With r2SCAN meta-GGA, we obtain for ScTa2B6 (P6/mmm) a unit-cell volume of 83.25 Å³ and a number of atoms in the cell of 9.